First-principles data

Within r2SCAN+rVV10, Zn2GeTe4 in I-42m, No. 121 (at 300 kelvin) is found to have a lattice thermal conductivity within one 100 nm grain (a) of 2.1 W/(m K), a lattice thermal conductivity within one 100 nm grain (b) of 2.1 W/(m K) and a lattice thermal conductivity within one 100 nm grain (c) of 3.1 W/(m K).
Within r2SCAN with HSE06 band edges, a Zn antisite on the Ba site in MoZnBa2O6 in Fm-3m, No. 225 is found to have an emission width at 300 K (electron capture at charge +1) of 0.51 eV.